cubic Pb2NbIrO6 (lead niobium iridium oxide) (Fm-3m) | r2SCAN | cell volume (40 atoms) 518.0 Å³
hexagonal Hf3S (hafnium sulfide) (P6_322) | LDA | cell volume (Z = 2) 156.2 Å³
cubic ZnTe (zinc telluride) (F-43m) | PET-MAD-S 1.6+D3(BJ) (machine-learned potential) | cell volume (Z = 4) 223.8 Å³ | volume per atom 27.98 Å³
Lu5Cu3O12 (Pc) | r2SCAN+U | cell volume 496.0 Å³ | number of atoms in the cell 40
monoclinic GaAl5P5N (Cm) | PBE | cell volume 452.6 Å³ | number of formula units Z 2 | volume per atom 18.86 Å³
monoclinic La3Pt2Ge4 (lanthanum platinum germanide) (C2/m) | r2SCAN | cell volume 409.0 Å³ | number of atoms in the cell 18
monoclinic K2TeBr3Cl3 (Cm) | r2SCAN+rVV10 | cell volume 552.7 Å³ | number of atoms in the cell 18
orthorhombic Na2UO4 (sodium uranium oxide) (Cmmm) | LDA+U | cell volume 217.3 Å³ | number of formula units Z 2 | volume per atom 15.52 Å³
Rb2PtS2 (Immm) | HSEsol | cell volume (Z = 2) 255.1 Å³
tetragonal PbSc2ZrO6 (lead scandium zirconium oxide) (I-42m) | SevenNet-l3i5 (machine-learned potential) | cell volume (Z = 2) 257.4 Å³ | volume per atom 12.87 Å³
cubic MgNiTe (magnesium nickel telluride) (F-43m) | r2SCAN | cell volume 222.2 Å³ | number of formula units Z 4
tetragonal BeCd2S3 (beryllium cadmium sulfide) (I-4m2) | PET-OMAD-S (machine-learned potential) | cell volume 248.7 Å³ | number of formula units Z 2 | volume per atom 20.73 Å³
Ga5Al3P8 (Amm2) | r2SCAN | cell volume 650.6 Å³ | number of formula units Z 2
face-centered cubic Ag | revPBE | cell volume (4 atoms) 74.95 Å³
rhombohedral In5N3P2 (R-3m) | PET-OMAD-S (machine-learned potential) | cell volume (hexagonal axes) 463.9 Å³ | number of atoms in the cell 30 | volume per atom 15.46 Å³
α-Al | EAM (force field) | cell volume (4 atoms) 66.44 Å³
MoAg6 (Fm-3m) | PBEsol | cell volume (28 atoms) 520.2 Å³
trigonal Ba2OsO6 (barium osmium oxide) (P-3m1) | SevenNet-l3i5+D3(BJ) (machine-learned potential) | cell volume 131.8 Å³ | number of formula units Z 1 | volume per atom 14.65 Å³
monoclinic V3BrCl5 (Cm) | r2SCAN | cell volume 381.4 Å³ | number of atoms in the cell 18
trigonal ZnSiN2 (P3m1) | PET-OMAD-S (machine-learned potential) | cell volume 41.83 Å³ | number of formula units Z 1 | volume per atom 10.46 Å³
TlCu3Ga4O12 (C2/m) | r2SCAN | cell volume (40 atoms) 460.4 Å³
3C-SiC | PBEsol | cell volume 82.83 Å³ | number of atoms in the cell 8 | volume per atom 10.35 Å³
C18H24FeN14O6 (R-3) | r2SCAN+rVV10 | cell volume (hexagonal axes, Z = 3) 1760 Å³
rhombohedral CaGa2Te4 (calcium gallium telluride) (R-3m) | HSE06+D3 | cell volume (hexagonal axes) 651.4 Å³ | number of formula units Z 3 | volume per atom 31.02 Å³
ScBiTe (P4/nmm) | PET-OMAD-S (machine-learned potential) | cell volume 158.2 Å³ | number of atoms in the cell 6
rhombohedral InGaSSe (R3m) | vdW-DF-cx | cell volume (hexagonal axes, 12 atoms) 309.2 Å³
trigonal As2S3 (P-3m1) | r2SCAN+rVV10 | cell volume (Z = 1) 102.8 Å³
orthorhombic ThBrF3 (Pnma) | r2SCAN+rVV10 | cell volume (20 atoms) 341.4 Å³
orthorhombic CrPd14As (chromium palladium arsenide) (Amm2) | r2SCAN | cell volume (Z = 2) 478.1 Å³
orthorhombic Ca3In2Ge3 (calcium indium germanide) (Pnma) | r2SCAN | cell volume 798.7 Å³ | number of atoms in the cell 32
ZrCu2As2 (P-3m1) | r2SCAN | cell volume (5 atoms) 85.60 Å³
tetragonal Nb2Se (niobium selenide) (P4/nmm) | rVV10 | cell volume 119.0 Å³ | number of formula units Z 2